Calculated properties

- chalcopyrite AgGaSe2 in I-42d: DFT (r2SCAN) ordinary refractive index 2.793, nc 2.763; vs experimental value: refractive index = 2.62 (single crystal, in the basal plane), refractive index = 2.6792 (at 1064 nm, along c, 298 K)
- CdTe in #181: r2SCAN and r2SCAN+rVV10 ordinary refractive index 3.030, nc 3.372; vs experimental value: CdTe (F-43m): refractive index = 2.69 (at 10000 nm, 298 K), refractive index = 2.6 (at 10000 nm)
- LiC3O3N3H3Cl in #160: DFT (r2SCAN) ordinary refractive index 1.691, nc 1.413
- Cd2ZnSe3 in Imm2: r2SCAN and r2SCAN+rVV10 refractive index for polarisation parallel to the a-axis 2.547, refractive index for light polarized along the b axis 2.558, nc 2.556
- Bi2OSF2 in #26: DFT (r2SCAN) refractive index for polarisation parallel to the a-axis 2.589, refractive index for light polarized along the b axis 2.227, nc 2.449